DFT results

According to PBEsol, Cs₃ReH₆ (Fm3̄m) (remark: another spin order may be lower) has a total spin moment of 2.0 μB/formula unit.